At the r2SCAN meta-GGA level, Ti₆Rh₇Ga₁₆ [Fm3̄m] shows a real part of the relative permittivity at 633 nm of -4.8 and an Im(ε) at 633 nm of 25.
According to r2SCAN meta-GGA, Pd₂Ag₅ [C2/m] has a C46 of 0.0 GPa.